[PBEsol on HSE06 bands with spin–orbit coupling] CdSiP2 (space group I-42d, #122), hole-type charge carriers (remark: The power factor isn't converged with the carriers' mesh of wavevectors): drift mobility at 300 K (a) = 270 cm²/(V s), drift mobility at 300 K (c) = 480 cm²/(V s)